First-principles data

Formula & Symmetry & Theory & Bulk modulus [GPa] \\
\hline
TbTe3 & #63 & r2SCAN+rVV10 & 47 \\
NiScF6 & #148 & r2SCAN+U & 24 \\
CaZrP2 & #141 & r2SCAN & 88 \\
Fe5Ni6Si & C2/m & r2SCAN & 193 \\